At the PBEsol, quasi-harmonic to first order level, YbCdGe (space group P-62m) shows a linear thermal expansivity α averaged from 300 K to 1000 K using the PBEsol functional of 18.1 ×10⁻⁶ K⁻¹, a mean linear thermal expansivity at 300 K calculated with the PBEsol functional of 17.5 ×10⁻⁶ K⁻¹ and a thermodynamic Gruneisen parameter γ_th from PBEsol at T = 300 K of 1.72. At the PBEsol, quasi-harmonic to first order level, ThAs (space group Fm-3m) shows a linear thermal expansivity α averaged from 300 K to 1000 K using the PBEsol functional of 7.1 ×10⁻⁶ K⁻¹, a mean linear thermal expansivity at 300 K calculated with the PBEsol functional of 6.8 ×10⁻⁶ K⁻¹, a thermodynamic Gruneisen parameter γ_th from PBEsol at T = 300 K of 1.42 and a PBEsol thermal pressure coefficient at 300 K of 2.19 MPa/K. At the PBEsol, quasi-harmonic to first order level, cubic Pd3Pb2S2 (space group #199) shows a linear thermal expansivity α averaged from 300 K to 1000 K using the PBEsol functional of 15.6 ×10⁻⁶ K⁻¹, a mean linear thermal expansivity at 300 K calculated with the PBEsol functional of 15.3 ×10⁻⁶ K⁻¹, a thermodynamic Gruneisen parameter γ_th from PBEsol at T = 300 K of 1.55 and a PBEsol thermal pressure coefficient at 300 K of 3.01 MPa/K.